Computed values

Crystal & Symmetry & Theory & Remark & Result \\
\hline
cubic Cu7Co & Fm-3m, no. 225 & PET-OMat-S (machine-learned potential) & not the ground state & lowest Γ-point phonon frequency excluding acoustic modes (imaginary reported as negative) 118.2 cm-1 \\
tetragonal CuCa2O2F2 & I4/mmm, no. 139 & PBEsol+U & without LO-TO splitting & highest Γ-point phonon frequency 602 cm-1 \\
monoclinic CoNbTi4 & C2/m, no. 12 & r2SCAN & - & intraband plasma frequency 3.21 eV; RMS Fermi velocity 2.41 ×10⁵ m/s; ρλ 12.6 ×10⁻¹⁶ Ω m²; minimum plasma frequency 2.65 eV; ωp,max 3.74 eV; ρλ product along the best axis 9.27 ×10⁻¹⁶ Ω m² \\
monoclinic Ga2Zn3Ba & C2/m, no. 12 & r2SCAN & - & Ba 5d PDOS at EF (states/eV/Ba atom) 0.36; Zn 3d PDOS at EF (states/eV/Zn atom) 0.010; Ga 4s PDOS at EF (states/eV/Ga atom) 0.023; Ga 4p PDOS at EF (states/eV/Ga atom) 0.42 \\